Simulation summary

Task: estimate the r²SCAN+rVV10 result for Ru2Si(100) (Pnma) on top of BaTiO3(11-20) (R3m) (remark: this method failed a lab check: work of separation).
Answer: ideal work of separation 1.66 J/m2

Q: What does DFT (r2SCAN) give for PuNi2Si2 (I4/mmm)?
A: The ρλ figure of merit along the worst transport axis is 15.8 ×10⁻¹⁶ Ω m².

Q: What does DFT (r2SCAN) give for MgNb3O8 (Cm)?
A: The modulus of elasticity in shear is 49.8 GPa, the modulus of elasticity is 134 GPa, the Poisson ratio is 0.34, the volumetric mass density is 4.48 g/cm3, the bulk modulus B is 131 GPa and the Ranganathan–Ostoja-Starzewski anisotropy index is 1.4.

Q: What does r²SCAN and HSE06 give for Au1 F6 Mg1 (#148)?
A: The maximum polar LO phonon wavenumber is 628 cm-1.

Task: estimate the r²SCAN with HSE06 band edges result for an Al-site vacancy (V_Al) in Al4 O8 Si1 (#12) (on the 4i (0.46, 0, 0.28) site).
Answer: 0–0 transition energy for electron capture starting from charge state -2 3.08 eV, Franck-Condon shift dFC for capture of an electron by a center of charge -2 1.58 eV, mean phonon energy ħω for electron capture at q = -2 84 meV, lower bound on the Huang–Rhys factor S for electron capture in charge state -2 18.7, classical barrier for nonradiative electron capture in the -2 charge state 0.36 eV and peak emission energy Eem for electron capture at charge -2 (if radiative) 1.50 eV

Task: estimate the DFT (r2SCAN) result for B1 Ca1 N1 Pd1 (#129).
Answer: shortest B–N bond length 1.36 angstrom, shortest Pd–B bond length 2.27 angstrom and shortest Ca–N bond length 2.38 angstrom

Q: What does r²SCAN+rVV10 give for Pnma SrRuO3(010) on P4mm BaTiO3(100) (remark: this method failed a lab check: work of separation)?
A: The ideal work of separation is 2.92 J/m2.

Task: estimate the DFT (r2SCAN) result for Al1 C4 Sc3 (#71).
Answer: electron occupation of the 3d subshell per scandium atom 1.8, centroid of the occupied Sc 3d PDOS (EF = 0) -3.22 eV, electron occupation of the 3p subshell per aluminum atom 1.9, centroid of the occupied Al 3p PDOS (EF = 0) -5.37 eV, electron occupation of the 2p subshell per carbon atom 3.4 and centroid of the occupied C 2p PDOS (EF = 0) -4.74 eV

Q: What does r²SCAN+rVV10 with HSE06 band edges give for the AlInAs2(112) (P-4m2) [zincblende (110)]/MgAl2O4(110) (Fd-3m) heterointerface?
A: The valence-band edge of AlInAs2 above that of MgAl2O4 is 3.86 eV and the conduction-band edge of AlInAs2 above that of MgAl2O4 is -2.01 eV.

Task: estimate the DFT (PBEsol) result for Al1 Co1 La2 O6 (#148).
Answer: formation energy -2.86 eV per atom

Task: estimate the Boltzmann equation in the hybrid HSE06, with N's mass set to 100 result for N3 Ta1 Zn2 (#36) (temperature: 300, grain: 50, mass of: N, mass: 100.0).
Answer: direction-averaged κL (50 nm grains, 300 K, HSE06 phonon BTE, one element's mass modified) 7.57 W/(m·K)

Q: What does r²SCAN+rVV10 give for Ba1 Ir1 (#194)?
A: The interband contribution to ε2 at 3 eV is 12 and the interband contribution to ε2 at 5 eV is 4.6.

Task: estimate the r²SCAN+rVV10 result for Ag2 Sn2 Te3 (#14).
Answer: formation energy -0.10 eV per atom

Q: What does DFT (r2SCAN) give for Ba4 Cu1 O12 W2 Y1 (#166)?
A: The net spin moment is 0.00 μB/atom.

Q: What does DFT (r2SCAN) give for Au2 Pt1 Sn4 (#12)?
A: The reflectance at 450 nm is 69 %, the reflectance at 550 nm is 67 %, the reflectance at 633 nm is 68 % and the reflectance at 650 nm is 68 %.

Q: What does r²SCAN+rVV10 give for Hf1 Se1 Te1 (#12) (evaluated at temperature T = 600 K)?
A: The a-axis phonon thermal conductivity κph is 1.1 W/(m·K), the κ_lat (b axis) is 4.0 W/(m·K) and the lattice thermal conductivity along the c axis is 3.4 W/(m·K).